DFT results

Formula	Symmetry	Theory	Theoretical density [g/cc]	Energy relative to competing phases [meV/atom]	E_coh per atom [eV/atom]	experiment
SnBr2 (stannous bromide)	Pnma, No. 62	r2SCAN+rVV10	4.69	24	2.95	density 4.92 g/cm³, cohesive energy 193 kcal/mol (298 K)